Simulation summary

[r²SCAN] lithium niobate-type magnesium metatitanate (MgTiO3): phonon contribution to the entropy (T = 50 K) = 1.5 J/(mol K), phonon contribution to the entropy (T = 100 K) = 10.0 J/(mol K), phonon contribution to the entropy (T = 200 K) = 42.0 J/(mol K), phonon contribution to the entropy (T = 298 K) = 74.0 J/(mol K), phonon contribution to the entropy (T = 600 K) = 147.0 J/(mol K), phonon contribution to the entropy (T = 1000 K) = 207.0 J/(mol K) [measured: MgTiO3 (geikelite, R-3): standard entropy = 74.6 J/(mol K) (298.15 K)]
[r2SCAN+rVV10] ordered In0.5Al0.5Sb in I-42d, #122: phonon contribution to the entropy (T = 50 K) = 12.8 J/(mol K), phonon contribution to the entropy (T = 100 K) = 30.8 J/(mol K), phonon contribution to the entropy (T = 200 K) = 57.6 J/(mol K), phonon contribution to the entropy (T = 298 K) = 75.8 J/(mol K), phonon contribution to the entropy (T = 600 K) = 109.4 J/(mol K), phonon contribution to the entropy (T = 1000 K) = 134.6 J/(mol K)
[r²SCAN] Ca2FeN2 in C2/m, #12: phonon contribution to the entropy (T = 50 K) = 4.5 J/(mol K), phonon contribution to the entropy (T = 100 K) = 23.5 J/(mol K), phonon contribution to the entropy (T = 200 K) = 68.5 J/(mol K), phonon contribution to the entropy (T = 298 K) = 106.0 J/(mol K), phonon contribution to the entropy (T = 600 K) = 183.5 J/(mol K), phonon contribution to the entropy (T = 1000 K) = 245.0 J/(mol K)
[r²SCAN] NaSr2PuO6 in P21/c, #14: phonon contribution to the entropy (T = 50 K) = 22 J/(mol K), phonon contribution to the entropy (T = 100 K) = 71 J/(mol K), phonon contribution to the entropy (T = 200 K) = 167 J/(mol K), phonon contribution to the entropy (T = 298 K) = 244 J/(mol K), phonon contribution to the entropy (T = 600 K) = 400 J/(mol K), phonon contribution to the entropy (T = 1000 K) = 524 J/(mol K)